Ta2HfC2Si in I4mm, #107 by HSE => unit cell volume 173.4 Å³, number of formula units Z 2
Ga2AlAs3 in P3m1, #156 by GFN1-xTB (tight binding) => unit cell volume 139.3 Å³, number of atoms in the cell 6
NiFe in C2/m, #12 by GGA-PBE => unit cell volume (Z = 4) 90.84 Å³
RuCuAl4 in R-3m, #166 by SevenNet-l3i5 (machine-learned potential) => cell volume (hexagonal axes) 304.0 Å³, number of atoms in the cell 18